First-principles data

AlSb (F-43m); GGA-PBEsol; conventional cell volume: 233.4 Å³; number of atoms in the cell: 8; volume per atom: 29.18 Å³
AsTe2 (C2, #5); r2SCAN+rVV10; volume of the conventional unit cell: 757.0 Å³; number of formula units Z: 8; volume per atom: 31.54 Å³
Ba2CdLa2O6 (I4/mmm, #139); PET-OMat-S (machine-learned potential); unit cell volume: 424.8 Å³; number of atoms in the cell: 22; volume per atom: 19.31 Å³
F6Hg2Pa (P-31m, #162); r²SCAN; unit cell volume: 160.8 Å³; number of atoms in the cell: 9
Pd3Hg (Pm-3m); revPBE; volume of the unit cell: 68.15 Å³; number of formula units Z: 1
As2Mn2Zn (Cm, #8); r2SCAN+rVV10; unit cell volume: 186.6 Å³; number of formula units Z: 2
Cl3Ge (R-3, #148); r2SCAN+D3(BJ); volume of the conventional unit cell (hexagonal axes, 24 atoms): 725.0 Å³
rock salt BrNa; PET-OMAD-S (machine-learned potential); conventional cell volume (Z = 4): 208.9 Å³
Au2GeMoO6 (P21/m, #11); r²SCAN; unit cell volume: 312.6 Å³; number of formula units Z: 2
B4Co2Ir2Tm (P42, #77); GGA-PBE; volume of the unit cell (Z = 2): 203.8 Å³
BW4 (Imm2, #44); r²SCAN; volume of the unit cell (30 atoms): 415.5 Å³
AgCl31Re8Se8Te8 (P1, #1); HSE06+D3; cell volume V: 1476 Å³; number of formula units Z: 1